crystal  symmetry  system  method  remark  result
LiPdAlF₆  P3̄1c  -  r2SCAN  -  constant-volume heat capacity at 50 K 23.4 J/(mol K); constant-volume heat capacity at 100 K 71.1 J/(mol K); constant-volume heat capacity at 200 K 143.1 J/(mol K); constant-volume heat capacity at 298 K 178.2 J/(mol K); constant-volume heat capacity at 600 K 210.6 J/(mol K); constant-volume heat capacity at 1000 K 219.6 J/(mol K)
Mg2RhIn3  Pmma  -  r2SCAN  -  E above hull 0.0 meV/atom; cohesion energy 3.01 eV per atom; DOS(EF) 0.31 per eV per atom; bare Sommerfeld coefficient 4.32 mJ/(mol K²); crystal density 6.52 g/cm3
glassy LaAlO₃  -  -  r²SCAN+rVV10  a learned potential made the glass  S_vib(300 K) 2.45 k_B per atom; zero-point energy (ZPE) 69.8 meV/atom
PdNi₂Al  P4/mmm  at 7.5 gigapascals  PBEsol+DMFT  -  electronic specific heat coefficient 19.948 mJ/(mol K²)
BaPt₃Ag₂  P6/mmm  -  r2SCAN  -  E above hull 10 meV/atom; cohesion energy 4.60 eV per atom; DOS(EF) 0.30 per eV per atom; bare Sommerfeld coefficient 4.20 mJ/(mol K²); crystal density 12.85 g/cm3; heat of formation with spin-orbit effects included -0.436 eV per atom
BaTiSeS₂  C222₁  -  r2SCAN  -  E above hull 9 meV/atom; cohesion energy 4.91 eV per atom; DOS(EF) 0.012 per eV per atom; bare Sommerfeld coefficient 0.15 mJ/(mol K²); crystal density 4.47 g/cm3
La₄MgPt  F4̄3m  -  r2SCAN  -  E above hull 0.0 meV/atom; cohesion energy 4.38 eV per atom; DOS(EF) 0.98 per eV per atom; bare Sommerfeld coefficient 13.80 mJ/(mol K²); crystal density 6.70 g/cm3; heat of formation with spin-orbit effects included -0.517 eV per atom
IrPd₃Zn₄  P4/mmm  -  r2SCAN  -  E above hull 9 meV/atom; cohesion energy 3.68 eV per atom; DOS(EF) 0.24 per eV per atom; bare Sommerfeld coefficient 4.48 mJ/(mol K²); crystal density 11.63 g/cm3; heat of formation with spin-orbit effects included -0.504 eV per atom
Nb₂AuC  R3̄m  -  PBEsol+DMFT  -  electronic specific heat coefficient 5.492 mJ/(mol K²)
SrNiRhSi₂  I4̄m2  -  r2SCAN  -  E above hull 58 meV/atom; cohesion energy 4.97 eV per atom; DOS(EF) 0.65 per eV per atom; bare Sommerfeld coefficient 7.70 mJ/(mol K²); crystal density 5.86 g/cm3
Ni₂Co₃RuSi₄  Pmm2  -  PBEsol+DMFT  -  electronic specific heat coefficient 16.08 mJ/(mol K²)
SrY₂Pd₃  P4/mmm  -  r2SCAN  -  E above hull 23 meV/atom; cohesion energy 4.52 eV per atom; DOS(EF) 0.56 per eV per atom; bare Sommerfeld coefficient 7.86 mJ/(mol K²); crystal density 7.09 g/cm3
KCd₄Sb₃  R3̄m  -  r²SCAN+rVV10  -  E above hull 0.0 meV/atom; cohesion energy 2.07 eV per atom; DOS(EF) 0.03 per eV per atom; bare Sommerfeld coefficient 0.56 mJ/(mol K²); crystal density 5.82 g/cm3; heat of formation with spin-orbit effects included -0.243 eV per atom
CaYIrGe₂  C2/m  -  r2SCAN  -  E above hull 18 meV/atom; cohesion energy 5.11 eV per atom; DOS(EF) 0.34 per eV per atom; bare Sommerfeld coefficient 4.00 mJ/(mol K²); crystal density 7.33 g/cm3; heat of formation with spin-orbit effects included -0.890 eV per atom
Ca₈RhPd₂  Cm  -  r2SCAN  -  E above hull 78 meV/atom; cohesion energy 3.10 eV per atom; DOS(EF) 0.54 per eV per atom; bare Sommerfeld coefficient 14.0 mJ/(mol K²); crystal density 3.14 g/cm3
TaNi₂Si₂  Fmmm  -  PBEsol+DMFT  -  electronic specific heat coefficient 4.945 mJ/(mol K²)